Simulation summary

Formula & Symmetry & Method & Result \\
\hline
Mg$_{3}$ZnIn$_{2}$P$_{2}$N$_{8}$ & #1 & PET-OMat-S (machine-learned potential) & polycrystalline shear modulus in the Voigt-Reuss-Hill approximation 79.67 GPa; aggregate Young's modulus Y (VRH) 201.3 GPa; Poisson's ratio (Hill) 0.264; longitudinal acoustic velocity (polycrystalline average) 7.315 km/s; S-wave velocity of the polycrystalline material 4.146 km/s; θ$_{D}$ from the mean sound velocity 597.3 K \\
ZrTi$_{5}$Co$_{4}$Si$_{6}$ & #38 & HSE12s & density of electronic states g(E) within roughly 0.4 eV on either side of the Fermi level 0.483 states/eV per atom; enthalpy of mixing ΔH$_{mix}$ from the Cmcm end members Zr$_{3}$Co$_{2}$Si$_{3}$ and Ti$_{3}$Co$_{2}$Si$_{3}$ 15.06 meV/atom \\
SnGe$_{5}$C$_{2}$ & #160 & DFT (r2SCAN) & softest optical mode frequency at q = 0 (negative if unstable) 53.21 1/cm \\
P2$_{1}$/c As$_{2}$S$_{3}$(010) deposited on F$\bar{4}$3m CdS(110) & - & r2SCAN+rVV10 with HSE06 band edges & valence-band offset (As$_{2}$S$_{3}$ minus CdS) -0.10 eV; conduction-band offset (As$_{2}$S$_{3}$ minus CdS) 0.49 eV \\